First-principles data

Calculations on Pd5SnSi (space group P4/mmm) with PBEsol + spin-orbit coupling yield a Tc assuming an effective Coulomb repulsion μ* of 0.10 of 0.00 K and a Tc assuming an effective Coulomb repulsion μ* of 0.16 of 0.00 K.
With r²SCAN, we obtain for hcp elemental magnesium a Tc assuming an effective Coulomb repulsion μ* of 0.10 of 0.00 K and a Tc assuming an effective Coulomb repulsion μ* of 0.16 of 0.00 K.
With r²SCAN, we obtain for CuAgAu2 (space group P4/mmm) a Tc assuming an effective Coulomb repulsion μ* of 0.10 of 0.00 K and a Tc assuming an effective Coulomb repulsion μ* of 0.16 of 0.00 K.
Calculations on Hf2Si (dihafnium silicide) (space group I4/mcm) with r²SCAN yield a Tc assuming an effective Coulomb repulsion μ* of 0.10 of 0.00 K and a Tc assuming an effective Coulomb repulsion μ* of 0.16 of 0.00 K.